Computed values

compound & symmetry & case & method & remark & result \\
\hline
tetragonal SrIrCoB2 & I-4m2 & (100) surface, film 5.6 angstroms in thickness & BEEF-vdW & doubtful: it includes the strain energy of another functional's geometry & surface formation energy 1.9 J/m² \\
Al2SiTe & I-42d & F on Te's site & HSE & - & (+/-) defect level above the top of the valence band 1.10 eV; (+/-) defect level below the bottom of the conduction band 0.49 eV \\
orthorhombic GeO2 & Ama2 & holes in the valence band & HSE06 with spin–orbit coupling & The holes are so heavy that they may hop rather than move in bands, which the calculation assumes & max. power factor/τ (T = 900 K) 9.3 ×10¹⁰ W/(m K² s) \\
monoclinic Ti3CO & C2/c & - & r²SCAN & - & NN Ti–C separation 2.07 Å; NN Ti–O separation 2.07 Å \\
CsVP2S7 & C2 & - & r²SCAN & - & Cs 5p orbital occupancy per atom 6.0; occupied Cs 5p band center relative to the valence band maximum -8.04 eV; V 3d orbital occupancy per atom 3.6; occupied V 3d band center relative to the valence band maximum -1.70 eV; P 3p orbital occupancy per atom 2.8; S 3p orbital occupancy per atom 4.6 \\
monoclinic Na3Mg2P5O16 & P2/c & at 600 kelvin & r²SCAN & - & ω at 50% κ_ph accumulation (100 nm grains) 72 cm-1; ω at 90% κ_ph accumulation (100 nm grains) 548 cm-1 \\
La3LuCu2O8 & P4mm & - & r²SCAN & - & formation energy -2.9 eV atom⁻¹ \\
tetragonal RaHCl & P4/nmm & - & r2SCAN+rVV10 & - & Bader partial charge averaged over Ra sites 1.56 e; Bader partial charge averaged over H sites -0.72 e; Bader partial charge averaged over Cl sites -0.84 e \\
tetragonal AuGaTe2 & I-42d & - & r2SCAN+rVV10 & - & Fermi-level DOS including spin-orbit effects 0.001 per eV per atom \\
monolayer WSi2N4 on Zr(10-10) & - & - & r2SCAN+rVV10 & the sheet didn't stay whole & unrelaxed work of separation W_sep 1.020 J/m²; interfacial spacing 2.59 Å; work function Φ of the contact 3.842 eV; E_vac(with sheet) − E_vac(without sheet) -0.609 eV \\
HfTa2Sn & P21/m & - & r²SCAN & - & DOS(E_F) 0.57 per eV per atom \\
tetragonal UMn2Si2 & I4/mmm & - & r²SCAN & - & PDOS(E_F) of uranium 6d orbitals per eV per atom of U 0.28; PDOS(E_F) of uranium 5f orbitals per eV per atom of U 0.67; PDOS(E_F) of manganese 3d orbitals per eV per atom of Mn 0.34; PDOS(E_F) of silicon 3p orbitals per eV per atom of Si 0.096 \\